Computed values

r2SCAN+rVV10 gives amorphous zinc gallium aluminum zirconium oxide (Ga/(Zn+Ga+Al+Zr) = 0.24, Al/(Zn+Ga+Al+Zr) = 0.17, Zr/(Zn+Ga+Al+Zr) = 0.07) (remark: a learned potential made the glass) a cv (harmonic, 500 K) of 0.616 kJ/(kg K) and a cv (harmonic, 600 K) of 0.637 kJ/(kg K).

r2SCAN+rVV10 predicts that amorphous Ge35Se65 (remark: a learned potential made the glass) has a cv (harmonic, 100 K) of 0.216 kJ/(kg K), a cv (harmonic, 150 K) of 0.262 kJ/(kg K), a cv (harmonic, 200 K) of 0.286 kJ/(kg K), a cv (harmonic, 250 K) of 0.298 kJ/(kg K), a cv (harmonic, 300 K) of 0.306 kJ/(kg K) and a cv (harmonic, 400 K) of 0.314 kJ/(kg K).